Computed values

| Formula | Space group | Functional | Remark | Result |
|---|---|---|---|---|
| MnSiN2 | Cm, #8 | DFT-r2SCAN | - | total spin moment per formula unit 0.00 μB |
| CaMgPd2H6 | Fm-3m, #225 | DFT-PBEsol | - | magnetic moment 0.00 μB/formula unit |
| AgReO4 | I41/a | DFT-HSE06 | - | total magnetic moment per formula unit 0.00 μB |
| LiTaCoIn | F-43m, #216 | DFT-r2SCAN | - | total spin moment per formula unit 0.00 μB |
| orthorhombic LiCuVO4 | - | DFT-r2SCAN | other calculations of this phase find no net moment | magnetic moment 1.00 μB/formula unit |
| Mn2Rh2B | P4/mmm, #123 | DFT-r2SCAN | - | magnetic moment 0.96 μB/formula unit |
| SrPaF6 | Fm-3m, #225 | DFT-r2SCAN | - | magnetic moment 1.00 μB/formula unit |
| FeB | Cmcm, #63 | WC | - | magnetic moment 1.47 μB per formula unit |
| SrCd3 | Cmcm | DFT-r2SCAN | - | total magnetic moment 0.00 μB/formula unit |
| Mo3CoB3 | Cmcm, #63 | r²SCAN+rVV10 | - | M_tot per f.u. 0.00 μB |
| Ti5Rh4Co | P4/mmm, #123 | rMS-RPBEl | doubtful | magnetic moment 0.81 μB per formula unit |
| CuAl2-type Fe2B | - | DFT-PBE | - | total magnetization 3.7 μB per formula unit |
| rhombohedral NdOF | R-3m, #166 | r²SCAN+SOC | other calculations of this phase find no net moment | net magnetic moment 2.99 μB/formula unit |
| BiMg35O36 | I4/mmm, #139 | DFT-r2SCAN | the magnetic order is undecided | total magnetic moment 1.00 μB/formula unit |
| NH4Br3 | Cm, #8 | r²SCAN+rVV10 | - | total magnetization 0.00 μB per formula unit |
| CoNiRu2Cu3 | Imm2, #44 | DFT-r2SCAN | another spin order may be lower | total magnetic moment 3.37 μB per formula unit |
| Mn6SSe4Te | P3m1, #156 | DFT-r2SCAN | another spin order may be lower | total spin moment 29.91 μB/formula unit |
| SiPS | Pnna, #52 | DFT-r2SCAN | - | net magnetic moment 0.00 μB per formula unit |
| double perovskite La2FeCoO6 | R-3, #148 | LDA+U | - | magnetic moment 5.0 μB per formula unit |
| PtSnS3 | R3m | rev-vdW-DF2 | - | total spin moment per formula unit 0.00 μB |
| RbPtVF6 | Imma, #74 | DFT-r2SCAN | - | total magnetization 0.00 μB per formula unit |
| LiBS2 | I-42d, #122 | r²SCAN+rVV10 | - | total spin moment per formula unit 0.00 μB |
| Ru5Al2In | Cmmm, #65 | DFT-r2SCAN | another spin order may be lower | magnetic moment 2.24 μB per formula unit |
| Ti3Co5Al2 | P4/mmm, #123 | DFT-r2SCAN | another spin order may be lower | total magnetization 3.19 μB per formula unit |
| B1 PbSe | - | r²SCAN+rVV10 | - | net magnetic moment 0.00 μB/formula unit |
| ZrCr2Al4 | I4/mmm, #139 | DFT-r2SCAN | - | net moment per formula unit 0.00 μB |
| TaNbSb | P4/nmm, #129 | DFT-r2SCAN | - | total magnetization 0.00 μB per formula unit |
| CdGe7Te8 | R3m, #160 | r²SCAN+rVV10 | - | magnetic moment 0.00 μB/formula unit |
| BaSrPb | Pnma, #62 | DFT-r2SCAN | - | magnetic moment 0.00 μB/formula unit |
| SrBi2F8 | C2/m, #12 | DFT-r2SCAN | - | magnetic moment 0.00 μB per formula unit |
| spinel LiTi2O4 | Fd-3m, #227 | DFT-PBEsol | - | net magnetic moment 0.00 μB per formula unit |
| Mn3CoF8 | P-4, #81 | DFT-r2SCAN | - | net magnetic moment 0.00 μB/formula unit |